Calculations on a (001) slab of orthorhombic Ca$_{3}$MgO$_{4}$ (calcium magnesium oxide) (space group Pmmm, #47) (terminated by half a plane of CaO, with Ca beneath) with r2SCAN meta-GGA yield a calculated electronic band gap of the surface of 3.17 eV.